| formula | symmetry | theory | energy above the hull (EAH) [meV per atom] | energy of cohesion [eV atom⁻¹] | DOS at the Fermi level [per eV per atom] | bare electronic specific heat coefficient γ [mJ/(mol K²)] | crystallographic density Dx [g/cc] | ΔEf with SOC [eV atom⁻¹] |
|---|---|---|---|---|---|---|---|---|
| SnLa3Te2 | #71 | r2SCAN+rVV10 | 0.0 | 5.13 | 0.37 | 5.16 | 6.34 | -1.602 |